The 99Ru Mössbauer spectrum of cubic RuLaP (P2_13) was studied in r2SCAN, where its Ru isomer shift δ (vs. Ru metal) equals -0.12 mm/s, its quadrupole coupling eQV_zz at the Ru site equals 0.83 mm/s, its zz component of the Ru electric-field-gradient tensor in its principal axis system equals 10.7 ×10²¹ V/m² and its electric field gradient asymmetry η at the ruthenium nucleus equals 0.00.

The 99Ru Mössbauer spectrum of tetragonal Pt3RuCa2Ge4 (P-4m2) was studied in r2SCAN, where its Ru isomer shift δ (vs. Ru metal) equals -0.53 mm/s, its quadrupole coupling eQV_zz at the Ru site equals -0.04 mm/s, its zz component of the Ru electric-field-gradient tensor in its principal axis system equals -0.47 ×10²¹ V/m² and its electric field gradient asymmetry η at the ruthenium nucleus equals 0.00.

Within r2SCAN, the 99Ru Mössbauer spectrum of tetragonal RuMgLaBaO6 (I-4) is found to have a Ru isomer shift δ (vs. Ru metal) of 0.06 mm/s, a quadrupole coupling eQV_zz at the Ru site of -0.04 mm/s, a zz component of the Ru electric-field-gradient tensor in its principal axis system of -0.53 ×10²¹ V/m² and an electric field gradient asymmetry η at the ruthenium nucleus of 0.06.

Within r2SCAN, the 99Ru Mössbauer spectrum of MgRu2Al2 (P4/mbm) is found to have a Ru isomer shift δ (vs. Ru metal) of -0.54 mm/s, a quadrupole coupling eQV_zz at the Ru site of -0.54 mm/s, a zz component of the Ru electric-field-gradient tensor in its principal axis system of -6.92 ×10²¹ V/m² and an electric field gradient asymmetry η at the ruthenium nucleus of 0.01.

Within r2SCAN, the 99Ru Mössbauer spectrum of cubic GaRuCoNb (F-43m) is found to have a Ru isomer shift δ (vs. Ru metal) of -0.17 mm/s, a quadrupole coupling eQV_zz at the Ru site of -0.04 mm/s, a zz component of the Ru electric-field-gradient tensor in its principal axis system of -0.53 ×10²¹ V/m² and an electric field gradient asymmetry η at the ruthenium nucleus of 0.00.

The 99Ru Mössbauer spectrum of monoclinic Pt3Rh4Ru2 (C2/m) was studied in r2SCAN, where its Ru isomer shift δ (vs. Ru metal) equals -0.14 mm/s, its quadrupole coupling eQV_zz at the Ru site equals 0.09 mm/s, its zz component of the Ru electric-field-gradient tensor in its principal axis system equals 1.21 ×10²¹ V/m² and its electric field gradient asymmetry η at the ruthenium nucleus equals 0.51.

The 99Ru Mössbauer spectrum of triclinic Sn13Ru2 (P-1) was studied in r2SCAN, where its Ru isomer shift δ (vs. Ru metal) equals -0.61 mm/s, its quadrupole coupling eQV_zz at the Ru site equals 0.19 mm/s, its zz component of the Ru electric-field-gradient tensor in its principal axis system equals 2.43 ×10²¹ V/m² and its electric field gradient asymmetry η at the ruthenium nucleus equals 0.48.

Within r2SCAN, the 99Ru Mössbauer spectrum of hexagonal RuMn3Ta2 (P6_3/mmc) is found to have a Ru isomer shift δ (vs. Ru metal) of 0.22 mm/s, a quadrupole coupling eQV_zz at the Ru site of -0.11 mm/s, a zz component of the Ru electric-field-gradient tensor in its principal axis system of -1.44 ×10²¹ V/m² and an electric field gradient asymmetry η at the ruthenium nucleus of 0.17.

The 99Ru Mössbauer spectrum of filled skutterudite Ru4NdP12 was studied in r2SCAN, where its Ru isomer shift δ (vs. Ru metal) equals -0.21 mm/s, its quadrupole coupling eQV_zz at the Ru site equals 0.61 mm/s, its zz component of the Ru electric-field-gradient tensor in its principal axis system equals 7.82 ×10²¹ V/m² and its electric field gradient asymmetry η at the ruthenium nucleus equals 0.00.

The 99Ru Mössbauer spectrum of monoclinic RuTeSe (P2_1/c) was studied in r2SCAN, where its Ru isomer shift δ (vs. Ru metal) equals -0.55 mm/s, its quadrupole coupling eQV_zz at the Ru site equals -0.32 mm/s, its zz component of the Ru electric-field-gradient tensor in its principal axis system equals -4.09 ×10²¹ V/m² and its electric field gradient asymmetry η at the ruthenium nucleus equals 0.85.

The 99Ru Mössbauer spectrum of cubic RuMnNbSi (F-43m) was studied in r2SCAN, where its Ru isomer shift δ (vs. Ru metal) equals -0.24 mm/s and its quadrupole coupling eQV_zz at the Ru site equals 0.00 mm/s.

Within r2SCAN, the 99Ru Mössbauer spectrum of hexagonal In3Rh2RuMg3 (P-62m) is found to have a Ru isomer shift δ (vs. Ru metal) of -0.53 mm/s, a quadrupole coupling eQV_zz at the Ru site of -0.38 mm/s, a zz component of the Ru electric-field-gradient tensor in its principal axis system of -4.94 ×10²¹ V/m² and an electric field gradient asymmetry η at the ruthenium nucleus of 0.00.

The 99Ru Mössbauer spectrum of Na2Ba6Mn2Ru2O17 (P63/mmc) was studied in r2SCAN, where its Ru isomer shift δ (vs. Ru metal) equals 0.09 mm/s, its quadrupole coupling eQV_zz at the Ru site equals -0.11 mm/s, its zz component of the Ru electric-field-gradient tensor in its principal axis system equals -1.48 ×10²¹ V/m² and its electric field gradient asymmetry η at the ruthenium nucleus equals 0.02.

Within r2SCAN, the 99Ru Mössbauer spectrum of PbRu(PO4)2 (C2/m) is found to have a Ru isomer shift δ (vs. Ru metal) of -0.31 mm/s, a quadrupole coupling eQV_zz at the Ru site of -1.49 mm/s, a zz component of the Ru electric-field-gradient tensor in its principal axis system of -19.3 ×10²¹ V/m² and an electric field gradient asymmetry η at the ruthenium nucleus of 0.56.

The 99Ru Mössbauer spectrum of tetragonal RuNi2Sc5 (I4/mcm) was studied in r2SCAN, where its Ru isomer shift δ (vs. Ru metal) equals 0.28 mm/s, its quadrupole coupling eQV_zz at the Ru site equals -0.67 mm/s, its zz component of the Ru electric-field-gradient tensor in its principal axis system equals -8.67 ×10²¹ V/m² and its electric field gradient asymmetry η at the ruthenium nucleus equals 0.00.

Within r2SCAN, the 99Ru Mössbauer spectrum of Y2Sc3Ru2 (C2/m) is found to have a Ru isomer shift δ (vs. Ru metal) of 0.27 mm/s, a quadrupole coupling eQV_zz at the Ru site of 0.43 mm/s, a zz component of the Ru electric-field-gradient tensor in its principal axis system of 5.50 ×10²¹ V/m² and an electric field gradient asymmetry η at the ruthenium nucleus of 0.18.